SrCaYBiO6 (P-1) by DFT (r2SCAN) → electron Fröhlich parameter α_e 2.62, e⁻ polaron binding energy 148 meV, conduction-band polaron mass 1.2 m0, mean longitudinal optical phonon energy 54 meV
Sr2CaCu (Cmcm) by DFT (r2SCAN) → formation energy from the elements 0.02 eV per atom
Hf2ZrNbO (P4/mmm) by DFT (r2SCAN) → minimum Hf–O interatomic distance 2.21 Å, minimum Zr–O interatomic distance 2.26 Å, minimum Zr–Nb interatomic distance 3.13 Å
FeRh5Ga4 (R-3m, #166) by DFT (r2SCAN) → formation energy from the elements -0.66 eV per atom
ZrTa24W7 (Fm-3m, #225) by DFT (r2SCAN) → magnetization M 0.00 μB/atom
ordered AlP0.5As0.5 (P3m1, #156) by DFT (PBEsol) (remark: without LO-TO splitting) → maximum zone-center phonon frequency (no LO-TO splitting) 414 1/cm
Gd3ScO6 (R-3, #148), at 300 kelvin by DFT (r2SCAN) → cubic-to-harmonic force ratio in percent at classical thermal displacements 14, Γ_4ph as a percentage of Γ_total for heat-carrying phonons 2, coherences' conductivity κ_C as a percentage of total lattice thermal conductivity 4
ZnAl2O4 (zinc aluminate) (I41/amd, #141), same cell size and shape as ZnV2O4 by DFT (PBEsol) → mean distance to the closest neighbouring atom 1.965 Å, ⟨d⟩ from the Al site to its 6 NNs 1.962 Å
zircon-type scandium vanadate, point defect Mg_{Sc} by r²SCAN with HSE06 band edges → transition level (+1/-1) above E_v 0.90 eV, transition level (+1/-1) below E_c 3.26 eV
Cs2MnCl4 (cesium tetrachloromanganate(II)) (I4/mmm, #139) by LMBJ (remark: not the ground state; doubtful) → effective mass of electrons 1.65 m0
YI3 (yttrium(III) iodide), freestanding sheet by hybrid DFT (HSE06) → calculated widest band gap in the vicinity of the Fermi level 2.893 eV, calculated HOMO-LUMO energy gap ΔE_HL 2.893 eV
Sr4NiSb3O12 (Im-3m) by r²SCAN+U → minimum Sb–O interatomic distance 1.96 Å, minimum Ni–O interatomic distance 2.08 Å, minimum Sr–O interatomic distance 2.86 Å
Tl3SbS3 (R3m, #160) by r²SCAN+rVV10 and r²SCAN → elastic stiffness constant C11 41.2 GPa, elastic stiffness constant C12 14.0 GPa, elastic stiffness constant C13 18.8 GPa, elastic stiffness constant C33 36.1 GPa, elastic stiffness constant C44 9.8 GPa, elastic stiffness constant C14 -0.4 GPa
La12Ni6In (Im-3, #204) by DFT (r2SCAN) → orbital-resolved DOS at E_F for La 5d (eV⁻¹ per La atom) 1.03, orbital-resolved DOS at E_F for La 4f (eV⁻¹ per La atom) 0.11, orbital-resolved DOS at E_F for Ni 3d (eV⁻¹ per Ni atom) 0.26, orbital-resolved DOS at E_F for In 5s (eV⁻¹ per In atom) 0.045, orbital-resolved DOS at E_F for In 5p (eV⁻¹ per In atom) 0.36
AsS2 (P-1, #2) by r²SCAN+SOC → undoped electrical conductivity over relaxation time along the best-conducting direction at 900 K 0.00093 ×10¹⁸ per Ω m s, σ_2/τ (undoped, 900 K) 0.00058 ×10¹⁸ per Ω m s, σ/τ (no doping, third principal direction, T = 900 K) 0.00015 ×10¹⁸ per Ω m s
TaVIr2 (P4/mmm, #123) by DFT (r2SCAN) → absolute value of the nuclear quadrupole coupling constant of vanadium 1.27 MHz, highest nuclear quadrupole resonance frequency of vanadium 0.272 MHz
ZrTiCSe (R3m, #160) by DFT (PBEsol) (remark: doubtful) → e-ph resistivity at room temperature (I ∥ ab) 27.98 uOhm cm, phonon-limited resistivity along the c axis at room temperature 46.62 uOhm cm, total EPC strength λ 0.074, electron MFP at room temperature 23.86 nm
Na5Nd4Ge4O16F (I-4, #82) by DFT (r2SCAN) → electric field gradient (EFG) V_zz at germanium nuclei 3.68 ×10²¹ V/m², germanium electric field gradient (EFG) asymmetry parameter 0.25, absolute value of the nuclear quadrupole coupling constant of germanium 17.5 MHz, highest nuclear quadrupole resonance frequency of germanium 2.89 MHz, electric field gradient (EFG) V_zz at fluorine nuclei -3.98 ×10²¹ V/m², fluorine electric field gradient (EFG) asymmetry parameter 0.00
Ba3ScHf2O9 (P-3m1, #164) by hybrid DFT (HSE06) → calculated bandgap E_g for a single spin orientation 5.75 eV
TlPuTeO6 (Ima2) by r²SCAN+U → ⟨q_Bader⟩(Tl) 0.85 e, ⟨q_Bader⟩(Pu) 2.71 e, ⟨q_Bader⟩(Te) 3.48 e, ⟨q_Bader⟩(O) -1.17 e
defect chalcopyrite cadmium thioaluminate (I-4, #82), holes by HSE06+SOC → thermoelectric power at 600 K and a carrier density of 1e+18 cm⁻³ 828 μV K⁻¹, thermoelectric power at 600 K and a carrier density of 1e+19 cm⁻³ 630 μV K⁻¹, thermoelectric power at 600 K and a carrier density of 1e+20 cm⁻³ 431 μV K⁻¹, thermoelectric power at 600 K and a carrier density of 1e+21 cm⁻³ 232 μV K⁻¹
ordered In0.25Al0.75As0.5Sb0.5 (11-20) surface (R3m, #160), 8.5-Å-thick slab by r²SCAN+D3(BJ)-ATM → surface electron affinity (EA) 4.01 eV
junction between SrHf0.5Ti0.5O3 and LaScO3, (001) orientation, at the in-plane lattice constant of BaSn0.5Ge0.5O3 by a dielectric-dependent hybrid+SOC → valence band offset E_v(SrHf0.5Ti0.5O3) − E_v(LaScO3) -0.109 eV, calculated energy gap of SrHf0.5Ti0.5O3 4.65 eV, calculated energy gap of LaScO3 6.18 eV
Cu2Co3MnO8 (P213, #198) by r²SCAN+U → formation energy from the elements -1.24 eV per atom
MgMn6P4 (P-6m2, #187) by DFT (r2SCAN) → slope of ln(magnetic moment) vs. ln(volume) 1.44, B 116 GPa
La4CoAg (C2/c) by DFT (r2SCAN) → T_Curie 156 K, T_MF 250 K, Curie-Weiss temperature θ_CW 250 K, energy width of the spin-wave spectrum 275 meV
Mn2CrSbO6 (R32) by r²SCAN+U → magnetization M 0.00 μB/atom
Li4ZnSe3 (Cc, #9) by DFT (r2SCAN) → E(VB) − E(VB−1) 0.09 eV
Zr2Be17 (R-3m) by DFT (r2SCAN) → average Bader volume of Zr 14.1 Å^3, average Bader volume of Be 5.1 Å^3
La3PS6 (Cmc21, #36) by r²SCAN+rVV10 → shear elastic modulus 17.6 GPa, Young's modulus E 47.0 GPa, negative ratio of transverse to axial strain 0.34, crystallographic density D_x 3.95 g/cm^3, B 47.3 GPa, elastic anisotropy (universal index) 1.1
BaCa2La (P4/mmm) by DFT (r2SCAN) → orbital-resolved DOS at E_F for Ba 5d (eV⁻¹ per Ba atom) 1.00, orbital-resolved DOS at E_F for Ca 3d (eV⁻¹ per Ca atom) 0.36, orbital-resolved DOS at E_F for La 5d (eV⁻¹ per La atom) 1.42, orbital-resolved DOS at E_F for La 4f (eV⁻¹ per La atom) 0.081
CaGeSiO5 (C2/c, #15), point defect Al_{Ge}, at the allowed chemical potentials that minimize its formation energy by r²SCAN with HSE06 band edges (remark: further charges may be stable) → formation energy at the VBM for charge state -1 2.91 eV